Simulation summary

Calculations on Ba3SnS5 (I4/mcm) with DFT-HSE06 yield a theoretical bandgap of 2.68 eV.
With DFT-HSE06, we obtain for amorphous Al61Si31Sr8 oxide (remark: a learned potential made the glass) a theoretical band gap including tail states of 5.423 eV.
Calculations on CoFeNiPt (Pmmm) (+0.5% uniaxial strain along [010]) with PET-OMat-S (machine-learned potential) yield a cell volume per atom of 12.4 Å³ per atom.
With r2SCAN+rVV10, we obtain for Na3Ti2VTe6 (C2/m) a magnetization of 0.15 T.
With DFT-r2SCAN, we obtain for CaRhTa (P4/nmm) a ρλ figure of merit along the worst transport axis of 91.1 ×10⁻¹⁶ Ω m².
With r2SCAN+rVV10, we obtain for Cl₆PdSn₂ (P2₁/c) an energy above the ground-state hull of 44 meV/atom, a cohesive energy of 3.18 eV atom⁻¹, a crystal density of 4.10 g/cm^3 and a ΔE_f with SOC of -1.039 eV atom⁻¹.
Calculations on BrLuMoO₄ (P1̄) with r2SCAN shifted to the HSE06 gap yield a photon energy at which the direct absorption coefficient reaches 1 μm⁻¹ of 3.85 eV, a theoretical absorption edge offset above E_g of 0.83 eV, a photon energy at which the direct absorption coefficient reaches 10 μm⁻¹ of 4.33 eV, an optical absorption coefficient for vertical transitions at a wavelength of 589 nm of 0.00 per μm and a maximum theoretical PV efficiency for a 0.5-micrometer-thick absorber (direct absorption only) of 0.5 %.
With DFT-r2SCAN, we obtain for AuGaZr (C2/m) a cell parameter a of 10.10 Å, a cell length b of 4.317 Å, a c-axis lattice parameter of 6.588 Å, a crystal density of 10.83 g/cm^3, a mean nearest-neighbour (NN) spacing of 2.658 Å and an interaxial angle β in the conventional cell of 130.2 degrees.
With DFT-r2SCAN, we obtain for CaNpO₆Rb₂ (Fm3̄m) a magnetization of 0.072 T and a spin polarisation at the Fermi level of -100 %.
With r2SCAN with spin–orbit coupling, we obtain for holes in S₂TbTl (R3̄m) a max. power factor/τ (T = 300 K) of 2.8 ×10¹⁰ W/(m K² s), a max. power factor/τ (T = 600 K) of 7.8 ×10¹⁰ W/(m K² s) and a max. power factor/τ (T = 900 K) of 14 ×10¹⁰ W/(m K² s).
Calculations on holes in orthorhombic BaSi₂ with HSE06 with spin–orbit coupling yield a thermopower at 900 K for a doping level of 1e+18 cm⁻³ of 652 μV K⁻¹, a thermopower at 900 K for a doping level of 1e+19 cm⁻³ of 465 μV K⁻¹, a thermopower at 900 K for a doping level of 1e+20 cm⁻³ of 273 μV K⁻¹ and a thermopower at 900 K for a doping level of 1e+21 cm⁻³ of 106 μV K⁻¹.
Calculations on Zn6VO4(PO4)3 (P1) with r2SCAN shifted to the HSE06 gap yield a zero-frequency electronic refractive index of 1.71, an electronic dielectric constant of 2.92, a refractive index n (λ = 589 nm) of 1.73, a birefringence in the long-wavelength limit of 0.048, a birefringence value (Δn) at λ = 589 nm of 0.052 and an Abbe value of 43.
With DFT-HSE06, we obtain for substitutional aluminum on the silicon site in HfO₉Si₃Sr (P6̄c2) (remark: further charges may be stable) a transition level ε(0/-) measured from the VBM of 0.98 eV and a transition level ε(0/-) measured down from the CBM of 5.56 eV.
With DFT-r2SCAN, we obtain for AlAu₄CaY₂ (R3̄m) an ε_2 at 0.5 eV excluding the intraband (Drude) term of 71, an ε_2 at 0.75 eV excluding the intraband (Drude) term of 60, an ε_2 at 1 eV excluding the intraband (Drude) term of 49, an ε_2 at 1.25 eV excluding the intraband (Drude) term of 37, an ε_2 at 1.5 eV excluding the intraband (Drude) term of 23 and an ε_2 at 2 eV excluding the intraband (Drude) term of 16.
With LAK, we obtain for AuGa₃Sc₃Si₂ (P6̄2m) a cell volume per atom of 17.8 Å³ per atom.
Calculations on PtAu3H2 (Cmcm) with r2SCAN+D4 yield a cell volume per atom of 13.1 Å³ per atom.
With rev-vdW-DF2, we obtain for AlCuTe₂ (Pm) a minimum optical phonon frequency ω_min at the Γ point (imaginary modes negative) of 21.04 cm⁻¹.
Calculations on La₃NiSn (P6₃/mmc) with DFT-r2SCAN (remark: doubtful: the k-mesh, or the interpolation on it, may be too coarse) yield a N(E) within ~0.2 eV of E_F of 1.015 states/eV per atom.
Calculations on ordered CrS₁.₅Se₀.₅ (P3m1) (at 4 GPa) with DFT-r2SCAN (remark: doubtful: the gap is so narrow that the bands may be crossed or inverted) yield a theoretical bandgap of 0.11 eV.
With DFT-HSE06, we obtain for Cd₂HgMg₂Te₅ (R3m) a cell parameter a of 4.619 Å, a c-axis lattice parameter of 56.34 Å, a crystal density of 5.321 g/cm^3, a mean nearest-neighbour (NN) spacing of 2.817 Å, a smallest first-neighbour distance of mercury of 2.835 Å and a longest Hg bond length in the first coordination shell of 2.837 Å.
Calculations on Al₂WZn (I4̄m2) with DFT-r2SCAN yield a cell volume per atom of 14.5 Å³ per atom.
As measured, Pt (Fm-3m) has a shear modulus of 60.9 GPa (annealed), a Young's modulus of 173 GPa (fcc, 293 K), a C11 of 347 GPa (cubic, single crystal, 298 K), a C12 of 251 GPa (cubic, single crystal, 298 K), a C44 of 76.5 GPa (single crystal, 300 K) and a Poisson's ratio of 0.39 (fcc, 293 K). With MACE-MPA-0 (machine-learned potential), we obtain for face-centered cubic Pt a Voigt–Reuss–Hill shear modulus of 49.09 GPa, a Young's modulus E in the Hill approximation of 138.2 GPa, an elastic tensor component C11 of 292.8 GPa, an elastic tensor component C12 of 228.8 GPa, an elastic tensor component C44 of 65.46 GPa and a Poisson's ratio (Voigt–Reuss–Hill average) of 0.408.
Calculations on Hf₃O₁₂Sc₄ (P1̄) with DFT-r2SCAN yield an electronic dielectric constant of 4.47, an ionic part of the relative permittivity of 19.1, an optical refractive index of 2.11, a birefringence of 0.032, a reflectivity below the band gap of 0.128 and a high-frequency polarizability α_∞ of 28.2 Å³ per formula unit.
With HSE06+BSE, we obtain for SiH3I (Cmc21) (at 4 GPa) a lowest direct exciton binding energy of 0.632 eV, an E_opt (first bright exciton) of 4.368 eV and an index of refraction n at a wavelength of 589 nm accounting for electron-hole attraction of 2.281.
With RPBE, we obtain for LiO₄PZn (Cc) an electronic dielectric constant of 2.62.
With DFT-r2SCAN, we obtain for CrLiO₄Rb (P31c) a r.m.s. amplitude of thermal vibration of Rb along the c-axis at T = 298 K of 0.135 Å, a u_rms,⊥c(Rb, 298 K) of 0.150 Å, a r.m.s. amplitude of thermal vibration of Li along the c-axis at T = 298 K of 0.126 Å, a u_rms,⊥c(Li, 298 K) of 0.140 Å, a r.m.s. amplitude of thermal vibration of Cr along the c-axis at T = 298 K of 0.103 Å and a u_rms,⊥c(Cr, 298 K) of 0.113 Å.
Calculations on Br₆CuHgNa₂ (P1) with r2SCAN+rVV10 yield a theoretical bandgap of 0.87 eV.
Calculations on AlCuIr₂Zn₂Zr₃ (Amm2) with DFT-r2SCAN yield an unscreened Drude plasma frequency ħω_p of 3.50 eV, a minimum principal-axis bare plasma energy ħω_p,min of 2.14 eV, an energy of the lowest plasmon mode of 15.42 eV, a solar energy absorption of an opaque layer of 40 %, a T_lum (film thickness 10 nm) of 19 % and a width of the photon-energy range with hyperbolic dispersion of 0.00 eV.
With DFT-r2SCAN, we obtain for an IrNb₃(111) slab (Pm3̄n) (a half-occupied layer of Ir termination above 3 Nb) a work function of 3.81 eV.
Calculations on weberite-type Gd₃O₇Ta (C222₁) with DFT-r2SCAN yield a B_0 of 144 GPa.
With HSE06 with spin–orbit coupling, we obtain for holes in AgSbO3 (Fd-3m) (remark: The holes are so heavy that they may hop rather than move in bands, which the calculation assumes) a max. power factor/τ (T = 300 K) of 19 ×10¹⁰ W/(m K² s), a max. power factor/τ (T = 600 K) of 26 ×10¹⁰ W/(m K² s) and a max. power factor/τ (T = 900 K) of 28 ×10¹⁰ W/(m K² s).
Calculations on Co₃Ni₂Y (P6/mmm) with PBEsol+DMFT at 600 K with a fixed double counting yield a smaller of the magnetic-ion shares of the valence and conduction band edge states in DMFT, taken as 0 when no gap exists or a wide band sets it of 0.00 % and a site-averaged persistent magnetic moment μ_Co in DMFT of 0.75 μB.